Calculated properties

- 2H-WTe₂, Ni substitutional on W, sublattice concentration 1/8: DFT (r2SCAN) (remark: doubtful: the moment doesn't fit the electron count, so bands are partly filled on this k-mesh) net spin moment of the cell 1.111 μB, largest spin moment on one atom 0.454 μB
- Ca2Ni3ZnSi4 [C222], Fe substituting for Ni (4-fold site), 1 in 9: DFT (LDA) (remark: doubtful) net spin moment of the cell 1.342 μB
- Ba2Mn2As2O [C2/m], neutral O vacancy, 28-atom cell: DFT (r2SCAN) net spin moment of the cell 0.000 μB
- Li₂HgBr₄ [I-42m, tetragonal], neutral Li antisite on the Hg site, 35-site supercell: r2SCAN+D4 net spin moment of the cell 1 μB, largest spin moment on one atom 0.119 μB
- ScHfRuCo [F-43m, cubic], Ir substitutional on Co, sublattice concentration 1/8: DFT (LDA) (remark: doubtful) net spin moment of the cell 0.014 μB
- ZnSnSb2 [I-42d], Nb substituting for Sn, 1 in 8: DFT-PBEsol (remark: doubtful: the moment doesn't fit the electron count, so bands are partly filled on this k-mesh) net spin moment of the cell 0.750 μB, largest spin moment on one atom 0.480 μB
- Hf₃SnO₈ [C2/m, monoclinic], neutral Hf vacancy defect (site 1 of 2), 36-site supercell: HLE16 net spin moment of the cell 4.001 μB, largest spin moment on one atom 0.857 μB
- HfSn₂S₆, Bi substitutional on Sn in a sheet, sublattice concentration 1/8: DFT (r2SCAN) (remark: doubtful) net spin moment of the cell 0.500 μB, largest spin moment on one atom 0.046 μB
- Cs2RuCl2Br4 [I4/mmm], neutral Cl-on-Br antisite, 36-atom cell: hybrid DFT (HSE06) net spin moment of the cell 8 μB, largest spin moment on one atom 1.456 μB
- RbCaH₂F [P4/mmm, tetragonal], Sb substitutional on Ca, sublattice concentration 1/6: DFT (LDA) net spin moment of the cell 0.999 μB, largest spin moment on one atom 0.216 μB
- Cs₄KLiFe₂F₁₂ [R-3m, rhombohedral], Mn substitutional on Fe, sublattice concentration 1/4: DFT-PBEsol net spin moment of the cell 19 μB, largest spin moment on one atom 4.005 μB
- γ-GaSe, W substitutional on Se (site 1 of 2), sublattice concentration 1/14: MGGAC net spin moment of the cell 1.993 μB, largest spin moment on one atom 1.637 μB
- CuSiO₃ [Pmma, orthorhombic], vanadium substitutional on Si, sublattice concentration 1/8: rVV10 (remark: not the ground state) net spin moment of the cell 7 μB, largest spin moment on one atom 0.650 μB
- BiGaO3 [R-3], N substituting for O, 1 in 24: DFT (r2SCAN) net spin moment of the cell 1 μB, largest spin moment on one atom 0.717 μB
- Al₆As₅Sb [C222, orthorhombic], neutral As vacancy defect (site 2 of 3), 24-site supercell: r2SCAN+D4 (remark: doubtful: the moment doesn't fit the electron count, so bands are partly filled on this k-mesh) net spin moment of the cell 0.778 μB, largest spin moment on one atom 0.086 μB
- Si8C7Ge [F-43m], neutral C vacancy (site 2 of 2), 64-atom cell: DFT (r2SCAN) (remark: doubtful) net spin moment of the cell 0.250 μB, largest spin moment on one atom 0.015 μB